Task: estimate the DFT (r2SCAN) result for CoFeP [F4̄3m].
Answer: conventional cell volume (12 atoms) 151.4 Å³

Task: estimate the DFT (r2SCAN) result for Al₃As₃InSb [P1].
Answer: conventional cell volume 411.7 Å³ and number of formula units Z 2